Computed values

formula & space group & case & theory & remark & electron effective mass m* [m₀] \\
\hline
TlBi(SeO$_{4}$)$_{2}$ & R$\bar{3}$ & - & DFT (r2SCAN) & - & 0.88 \\
MgBeCd$_{4}$S$_{6}$ & Cm & - & hybrid DFT (HSE06) & - & 0.22 \\
ordered LaSe$_{1.5}$S$_{0.5}$ & Imm2 & - & MN12-L & - & 0.66 \\
tantalum dioxide & I4$_{1}$/a & [110], [001] shear strain component = +4.5% & mBEEF & - & 1.45 \\
Mg2Mn2S3Se & R3m & - & DFT (r2SCAN) & not the ground state; doubtful & 1.91 \\
CaTlSbCl$_{6}$ & P312 & - & DFT (PBEsol) & doubtful & 1.21 \\
Sr2TaNbN2O4 & P4cc & at 5 GPa & r2SCAN+rVV10 & - & 0.56 \\
LaBS$_{3}$ & Pna2$_{1}$ & - & DFT (r2SCAN) & - & 2.80 \\